First-principles data

| Crystal | Symmetry | System | Functional | Remark | Result |
|---|---|---|---|---|---|
| MoP4 | C2/c | - | r²SCAN with spin–orbit coupling | The undoped crystal's own electrons and holes change the coefficient by 10 μV/K or more up to 10²⁰ per cm³ at 300 K, up to 10²⁰ at 600 K and up to 10²⁰ at 900 K, and the second set's often at heavier doping and lower temperature too. Those values, of which some even have their sign reversed, hang on the overlap, and on giving electrons and holes the same relaxation time. r2SCAN can close a real gap. HSE06 gives these bands a gap of 0.03 eV | intrinsic thermopower along the most conductive direction at 300 K 18 uV/K; intrinsic thermopower along the most conductive direction at 600 K 52 uV/K; intrinsic thermopower along the most conductive direction at 900 K 76 uV/K; intrinsic thermopower along the second most conductive direction at 300 K -24 uV/K; intrinsic thermopower along the second most conductive direction at 600 K -51 uV/K; intrinsic thermopower along the second most conductive direction at 900 K -62 uV/K |
| Na3AlP3O9N | P213 | - | r²SCAN | - | DOS effective mass md* of the conduction band 0.51 m₀; CB effective density of states at 300 K 9.2e+18 cm^-3; energy separation to the next conduction band 1.67 eV; effective mass of holes 25 m₀; hole DOS mass mdh 21 m₀; 300 K effective density of valence-band states NV 2.4e+21 cm^-3 |
| NaPt3O4 | Pm-3n | p-type conduction | r²SCAN with spin–orbit coupling | The undoped crystal's own electrons and holes change the coefficient by 10 μV/K or more up to 10²¹ per cm³ at 300 K, up to 10²¹ at 600 K and up to 10²¹ at 900 K, and the second set's often at heavier doping and lower temperature too. Those values hang on the overlap, and on giving electrons and holes the same relaxation time. r2SCAN can close a real gap | peak relaxation-time-normalized power factor at 300 K 0.60 ×10¹⁰ W/(m K² s); peak relaxation-time-normalized power factor at 600 K 2.0 ×10¹⁰ W/(m K² s); peak relaxation-time-normalized power factor at 900 K 3.6 ×10¹⁰ W/(m K² s) |
| Ag(XeF2)2(PF6) | I4/mcm | - | r²SCAN+rVV10 | - | pressure derivative of the band gap -49.2 meV/GPa; calculated bandgap volume deformation potential αV 1.77 eV; calculated change in the smallest direct energy gap per unit volumetric strain 2.59 eV; bulk modulus 36.0 GPa |
| PtZn3 | P63/mmc | - | GGA-PBEsol | - | electrical resistivity at 300 K 9 μΩ·cm |
| MnRuRhGe | F-43m | - | AM05 | - | net magnetization 1.0 μ_B/atom |
| Cu3Al | R-3m | - | r²SCAN | - | absorptive part of the interband relative permittivity at 0.5 eV 28; absorptive part of the interband relative permittivity at 0.75 eV 28; absorptive part of the interband relative permittivity at 1 eV 21; absorptive part of the interband relative permittivity at 1.25 eV 19; absorptive part of the interband relative permittivity at 1.5 eV 8.6; absorptive part of the interband relative permittivity at 2 eV 4.5 |
| La3SbO3 | C2/m | antimony vacancy | r²SCAN with HSE06 band edges | - | PL band width W(300 K) for electron capture by the +2 state 0.29 eV |
| Ba2CuGe3 | Fmmm | neutral germanium vacancy (site 2 of 2), 24-atom cell, chemical potentials of the pure elements | HSE06 | doubtful: it includes the strain energy of another functional's geometry | energy of formation 2.0 eV |
| LaPt2(111) (Fd-3m)/HfO2(111) (Fm-3m) interface | - | - | r²SCAN+rVV10 | this method failed a lab check: work of separation | ideal work of separation (W_sep) 1.44 J/m2 |
| Sr2AlNbO6 | Fm-3m | - | HSE06 | - | calculated smallest valence-to-conduction band gap at the same k-point 4.612 eV |
| Cu3PaTe4 | P-43m | - | r²SCAN+rVV10 | - | cell volume per atom 28 Å³ per atom |